When AuCu3-type YIn3 (+1.5% biaxial strain parallel to (001)) is calculated with DFT (PBEsol), the volumetric mass density is 7.411 g/cm^3, the average distance from each atom to its closest neighbor is 3.237 Å, the shortest Y–neighbor distance in the first coordination shell is 3.237 Å, the d_max from Y to its first coordination shell is 3.277 Å and the strain along the (001) plane normal is -0.955 %.

We ran r2SCAN+U+rVV10 on WNCl2 [Cmcm, No. 63] (ISPIN = 1) and found that its volumetric mass density is 4.68 g/cm^3 and its density of states at the Fermi energy is 0.129 per eV per atom.